DFT results

VHfF$_8$ in Cmmm | r2SCAN+rVV10 | conventional cell volume: 244.2 Å³ | number of formula units Z: 2 | volume per atom: 12.21 Å³
GaPtLaAl$_2$ in I4mm | r²SCAN | conventional cell volume (Z = 2): 200.9 Å³